{"compound": "Sr2SeBr2", "space_group": "R-3m", "method": "r2SCAN+rVV10", "zz component of the Sr electric-field-gradient tensor in its principal axis system [×10²¹ V/m²]": 1.35, "asymmetry parameter of the electric field gradient at Sr": 0.00, "magnitude of e²qQ/h at the Sr site [MHz]": 9.99, "highest nuclear quadrupole resonance frequency of strontium [MHz]": 1.66, "zz component of the Se electric-field-gradient tensor in its principal axis system [×10²¹ V/m²]": -1.33, "asymmetry parameter of the electric field gradient at Se": 0.00}
{"compound": "Ru2ZrY", "space_group": "P4/mmm", "method": "r²SCAN", "zz component of the Y electric-field-gradient tensor in its principal axis system [×10²¹ V/m²]": 2.74, "asymmetry parameter of the electric field gradient at Y": 0.00, "zz component of the Zr electric-field-gradient tensor in its principal axis system [×10²¹ V/m²]": -2.33, "asymmetry parameter of the electric field gradient at Zr": 0.00, "magnitude of e²qQ/h at the Zr site [MHz]": 9.93, "highest nuclear quadrupole resonance frequency of zirconium [MHz]": 2.98}
{"compound": "CrAgSe2", "space_group": "P63/mmc", "method": "r²SCAN", "zz component of the Ag electric-field-gradient tensor in its principal axis system [×10²¹ V/m²]": -19.2, "asymmetry parameter of the electric field gradient at Ag": 0.00, "zz component of the Cr electric-field-gradient tensor in its principal axis system [×10²¹ V/m²]": 1.20, "asymmetry parameter of the electric field gradient at Cr": 0.00, "magnitude of e²qQ/h at the Cr site [MHz]": 4.35, "highest nuclear quadrupole resonance frequency of chromium [MHz]": 2.17}
{"compound": "Pd5YLaGe2", "space_group": "P4/mmm", "method": "r²SCAN", "zz component of the Ge electric-field-gradient tensor in its principal axis system [×10²¹ V/m²]": 5.87, "asymmetry parameter of the electric field gradient at Ge": 0.00, "magnitude of e²qQ/h at the Ge site [MHz]": 27.8, "highest nuclear quadrupole resonance frequency of germanium [MHz]": 4.64}
{"compound": "NpMnRa2O6", "space_group": "Fm-3m", "method": "r2SCAN+U", "zz component of the Ra electric-field-gradient tensor in its principal axis system [×10²¹ V/m²]": 0.00, "zz component of the Mn electric-field-gradient tensor in its principal axis system [×10²¹ V/m²]": 0.00, "zz component of the Np electric-field-gradient tensor in its principal axis system [×10²¹ V/m²]": 0.00, "zz component of the O electric-field-gradient tensor in its principal axis system [×10²¹ V/m²]": 3.74, "asymmetry parameter of the electric field gradient at O": 0.00, "magnitude of e²qQ/h at the O site [MHz]": 2.32}
{"compound": "Ir4Co3Fe2", "space_group": "C2/m", "method": "r²SCAN", "zz component of the Fe electric-field-gradient tensor in its principal axis system [×10²¹ V/m²]": -2.75, "asymmetry parameter of the electric field gradient at Fe": 0.05}
{"compound": "Sc2MnFeGe2", "space_group": "Ibam", "method": "r²SCAN", "zz component of the Sc electric-field-gradient tensor in its principal axis system [×10²¹ V/m²]": -0.57, "asymmetry parameter of the electric field gradient at Sc": 0.90, "magnitude of e²qQ/h at the Sc site [MHz]": 3.02, "highest nuclear quadrupole resonance frequency of scandium [MHz]": 0.591, "zz component of the Mn electric-field-gradient tensor in its principal axis system [×10²¹ V/m²]": -1.92, "asymmetry parameter of the electric field gradient at Mn": 0.70}
{"compound": "C10H12CdO8", "space_group": "C2/c", "method": "r2SCAN+rVV10", "zz component of the Cd electric-field-gradient tensor in its principal axis system [×10²¹ V/m²]": 8.14, "asymmetry parameter of the electric field gradient at Cd": 0.06}